orthorhombic dicalcium stannide | r2SCAN+rVV10 | magnetic moment 0.00 μB/formula unit
W2Co5Ir (space group Amm2) | DFT (r2SCAN) | total spin moment 0.00 μB/formula unit
Rb2Li3GaO4 (space group Ibam) | DFT (r2SCAN) | total magnetic moment 0.00 μB per formula unit
Ba3NbO6 (space group P1) | DFT (r2SCAN) (remark: the magnetic order is undecided) | magnetic moment 1.0 μB/formula unit
Ni2WMoO8 (space group C2/m) | DFT (r2SCAN) (remark: another spin order may be lower) | total magnetic moment 4.00 μB/formula unit
ThCr2Si2-type SmCo2Si2 | DFT (r2SCAN) (remark: 4f moments left out) | net magnetic moment 0.00 μB per formula unit
BaCo2Sb2 (space group Fmmm) | DFT (PBEsol) (remark: another spin order may be lower) | net moment 1.78 μB/formula unit
MnFeNi2 (space group I4/mmm) | DFT (PBE) (remark: another spin order may be lower) | net magnetic moment 7.36 μB/formula unit